Calculated properties

Formula & Symmetry & Method & Remark & Result \\
\hline
CuSi$_{2}$P$_{3}$ & Imm2 & r²SCAN + spin-orbit coupling & The undoped crystal's own electrons and holes change the coefficient by 10 μV/K or more up to 10²⁰ per cm³ at 300 K, up to 10²⁰ at 600 K and up to 10²⁰ at 900 K, and the second set's often at heavier doping and lower temperature too. Those values, of which some even have their sign reversed, hang on the overlap, and on giving electrons and holes the same relaxation time. r2SCAN can close a real gap. HSE06 gives these bands a gap of 0.27 eV & undoped Seebeck coefficient (c, 300 K) 84 μV/K; undoped Seebeck coefficient (c, 600 K) 60 μV/K; undoped Seebeck coefficient (c, 900 K) 0 μV/K \\
LaZnPO & P4/nmm & HSE06 + spin-orbit coupling & - & undoped Seebeck coefficient (a, 900 K) -279 μV/K; undoped Seebeck coefficient (c, 900 K) -517 μV/K \\
Sr$_{3}$Ca$_{3}$As$_{4}$P$_{2}$ & P$\bar{6}$2m & r²SCAN + spin-orbit coupling & The undoped crystal's own electrons and holes change the coefficient by 10 μV/K or more up to 10¹⁹ per cm³ at 600 K and up to 10²⁰ at 900 K, and the second set's often at heavier doping and lower temperature too. Those values, of which some even have their sign reversed, hang on the gap, and on giving electrons and holes the same relaxation time. r2SCAN usually makes a gap too narrow. HSE06 gives these bands a gap of 0.65 eV & undoped Seebeck coefficient (a, 300 K) 337 μV/K; undoped Seebeck coefficient (a, 600 K) 264 μV/K; undoped Seebeck coefficient (a, 900 K) 255 μV/K; undoped Seebeck coefficient (c, 300 K) -508 μV/K; undoped Seebeck coefficient (c, 600 K) -343 μV/K; undoped Seebeck coefficient (c, 900 K) -292 μV/K \\
cadmium selenide & R3m & HSE06 + spin-orbit coupling & - & undoped Seebeck coefficient (a, 900 K) -607 μV/K; undoped Seebeck coefficient (c, 900 K) -632 μV/K \\
Ba$_{2}$CaSnTe$_{4}$ & P2/m & r²SCAN + spin-orbit coupling & - & undoped Seebeck coefficient (best conducting, 900 K) -649 μV/K; undoped Seebeck coefficient (second, 900 K) -592 μV/K; undoped Seebeck coefficient (third, 900 K) -776 μV/K \\
LaY$_{2}$N$_{3}$ & C2/m & r²SCAN + spin-orbit coupling & The undoped crystal's own electrons and holes change the coefficient by 10 μV/K or more up to 10¹⁸ per cm³ at 600 K and up to 10¹⁹ at 900 K, and the second set's often at heavier doping and lower temperature too. Those values, of which some even have their sign reversed, hang on the gap, and on giving electrons and holes the same relaxation time. r2SCAN usually makes a gap too narrow. HSE06 gives these bands a gap of 1.04 eV & undoped Seebeck coefficient (300 K) -469 μV/K; undoped Seebeck coefficient (600 K) -240 μV/K; undoped Seebeck coefficient (900 K) -181 μV/K \\
CuAlGeSe$_{4}$ & I$\bar{4}$ & r²SCAN + spin-orbit coupling & The undoped crystal's own electrons and holes change the coefficient by 10 μV/K or more up to 10¹⁸ per cm³ at 900 K, and the second set's often at heavier doping and lower temperature too. Those values hang on the gap, and on giving electrons and holes the same relaxation time. r2SCAN usually makes a gap too narrow. HSE06 gives these bands a gap of 1.95 eV & undoped Seebeck coefficient (a, 600 K) -469 μV/K; undoped Seebeck coefficient (a, 900 K) -330 μV/K; undoped Seebeck coefficient (c, 600 K) -672 μV/K; undoped Seebeck coefficient (c, 900 K) -428 μV/K \\
Zr$_{2}$Pt$_{2}$InSb & I$\bar{4}$2d & r²SCAN + spin-orbit coupling & The undoped crystal's own electrons and holes change the coefficient by 10 μV/K or more up to 10¹⁹ per cm³ at 900 K, and the second set's often at heavier doping and lower temperature too. Those values hang on the gap, and on giving electrons and holes the same relaxation time. HSE06 gives these bands a gap of 1.16 eV & undoped Seebeck coefficient (a, 600 K) -5 μV/K; undoped Seebeck coefficient (a, 900 K) -78 μV/K; undoped Seebeck coefficient (c, 600 K) -158 μV/K; undoped Seebeck coefficient (c, 900 K) -164 μV/K \\
AgCdGaTe3 & Cm & r²SCAN + spin-orbit coupling & The undoped crystal's own electrons and holes change the coefficient by 10 μV/K or more up to 10¹⁹ per cm³ at 600 K and up to 10¹⁹ at 900 K, and the second set's often at heavier doping and lower temperature too. Those values, of which some even have their sign reversed, hang on the gap, and on giving electrons and holes the same relaxation time. r2SCAN usually makes a gap too narrow. HSE06 gives these bands a gap of 0.61 eV & undoped Seebeck coefficient (300 K) -205 μV/K; undoped Seebeck coefficient (600 K) -122 μV/K; undoped Seebeck coefficient (900 K) -103 μV/K \\
YPtGe$_{2}$ & Immm & HSE06 + spin-orbit coupling & - & undoped Seebeck coefficient (c, 300 K) -4 μV/K; undoped Seebeck coefficient (c, 600 K) -3 μV/K; undoped Seebeck coefficient (c, 900 K) 0 μV/K \\
ZnIn$_{2}$Se$_{3}$S & P1 & r²SCAN + spin-orbit coupling & - & undoped Seebeck coefficient (best conducting, 900 K) -502 μV/K; undoped Seebeck coefficient (second, 900 K) -552 μV/K; undoped Seebeck coefficient (third, 900 K) -656 μV/K \\
Cu$_{2}$InAlSe$_{2}$S$_{2}$ & P1 & r²SCAN + spin-orbit coupling & The undoped crystal's own electrons and holes change the coefficient by 10 μV/K or more up to 10¹⁸ per cm³ at 900 K, and the second set's often at heavier doping and lower temperature too. Those values hang on the gap, and on giving electrons and holes the same relaxation time. r2SCAN usually makes a gap too narrow. HSE06 gives these bands a gap of 1.71 eV & undoped Seebeck coefficient (600 K) -562 μV/K; undoped Seebeck coefficient (900 K) -383 μV/K \\
SrBiO$_{3}$ & C2/c & r²SCAN + spin-orbit coupling & The undoped crystal's own electrons and holes change the coefficient by 10 μV/K or more up to 10¹⁸ per cm³ at 600 K and up to 10¹⁹ at 900 K, and the second set's often at heavier doping and lower temperature too. Those values, of which some even have their sign reversed, hang on the gap, and on giving electrons and holes the same relaxation time. r2SCAN usually makes a gap too narrow. HSE06 gives these bands a gap of 1.29 eV & undoped Seebeck coefficient (600 K) -317 μV/K; undoped Seebeck coefficient (900 K) -235 μV/K \\
molybdenum sulfide selenide & P$\bar{6}$m2 & HSE06 + spin-orbit coupling & - & undoped Seebeck coefficient (600 K) -206 μV/K; undoped Seebeck coefficient (900 K) -145 μV/K \\
TlPt$_{2}$Se$_{3}$ & P$\bar{3}$m1 & r²SCAN + spin-orbit coupling & The undoped crystal's own electrons and holes change the coefficient by 10 μV/K or more up to 10¹⁸ per cm³ at 600 K and up to 10¹⁹ at 900 K, and the second set's often at heavier doping and lower temperature too. Those values hang on the gap, and on giving electrons and holes the same relaxation time. r2SCAN usually makes a gap too narrow. HSE06 gives these bands a gap of 0.92 eV & undoped Seebeck coefficient (a, 600 K) -62 μV/K; undoped Seebeck coefficient (a, 900 K) -55 μV/K; undoped Seebeck coefficient (c, 600 K) 194 μV/K; undoped Seebeck coefficient (c, 900 K) 117 μV/K \\
LiMgAs & F-43m & r²SCAN + spin-orbit coupling & - & undoped Seebeck coefficient (900 K) -437 μV/K \\